Simulation summary

Compound, Symmetry, Theory, Calculated E_gap [eV]
CsMoO8P2, No. 14, r2SCAN+U, 2.40
YPtGa intermetallic, No. 62, r2SCAN meta-GGA, 0.00
KAgCa2Cl6, Pmmn, r2SCAN+rVV10, 4.14
Cs2AgAuCl6, I4/mmm, HSE06 hybrid DFT, 0.97